Calculated properties

Co₂CuPtNi₂Si₆ in Pm, No. 6 by r²SCAN => conventional cell volume (12 atoms) 158.5 Å³
Cs₂Fe₂IBr₅ in Cm, No. 8 by r²SCAN => volume of the conventional unit cell 744.9 Å³, number of atoms in the cell 20